pyrite-type PtSb2 (Pa-3); PET-OMat-S (machine-learned potential); conventional cell volume (12 atoms) 280.8 Å³; volume per atom 23.40 Å³
cubic Laves phase LaAl2 (Fd-3m); PBEsol; conventional cell volume 523.4 Å³; number of atoms in the cell 24; volume per atom 21.81 Å³
HgBF4 (C2); r²SCAN; conventional cell volume (24 atoms) 364.1 Å³
TaNbAsP (Pc); MACE-MPA-0 (machine-learned potential); conventional cell volume 132.0 Å³; number of formula units Z 2
NaMo2O4 (P-1); r2SCAN+rVV10; conventional cell volume 167.3 Å³; number of formula units Z 2
B2 ZrRu; r²SCAN; conventional cell volume (2 atoms) 34.71 Å³; volume per atom 17.36 Å³
HgMg7Te8 (Pm); SevenNet-0 (machine-learned potential); conventional cell volume 556.9 Å³; number of formula units Z 1; volume per atom 34.80 Å³
ScNbCN (P-6m2); vdW-DF3-opt2; conventional cell volume 89.72 Å³; number of atoms in the cell 8; volume per atom 11.21 Å³